Simulation summary

According to hybrid DFT (HSE06), a Si-for-Al substitution in Mg₂Al₂Se₅ (space group P3̄m1) has a transition level above valence band (+1/-1) of 1.22 eV and a transition level below conduction band (+1/-1) of 0.91 eV.

According to r2SCAN with HSE06 band edges, a vacant Y site in perovskite YGaO₃ (space group Pnma) has a transition level above valence band (-2/-3) of 2.10 eV and a transition level below conduction band (-2/-3) of 3.72 eV.

At the r2SCAN with HSE06 band edges level, Zn vacancy in Zn2Si2SbAs3 (space group C2) shows a transition level above valence band (0/-1) of 0.08 eV, a transition level below conduction band (0/-1) of 1.30 eV, a transition level above valence band (-1/-2) of 0.38 eV and a transition level below conduction band (-1/-2) of 1.00 eV.

At the hybrid DFT (HSE06) level, a Mo-for-vanadium substitution in brannerite-type MgV₂O₆ shows a transition level above valence band (+1/0) of 3.29 eV and a transition level below conduction band (+1/0) of 0.86 eV.